The point defect N(i) in GaN (gallium nitride) was studied in HSE06 hybrid DFT, where its net spin moment (charge +3) equals 0 μB, its net spin moment (charge +2) equals 1 μB, its net spin moment (charge +1) equals 2 μB, its net spin moment (charge 0) equals 1 μB and its net spin moment (charge -1) equals 0 μB.
The (In(Hf) + Ta(Hf)) complex in m-hafnia was studied in HSE06 hybrid DFT, where its net spin moment (charge +1) equals 1 μB, its net spin moment (charge 0) equals 0 μB, its net spin moment (charge -1) equals 1 μB and its net spin moment (charge -2) equals 2 μB.